Computed values

Q: What does r²SCAN give for cubic CaAu5 in #216?
A: The cell volume (24 atoms) is 473.5 Å³ and the volume per atom is 19.73 Å³.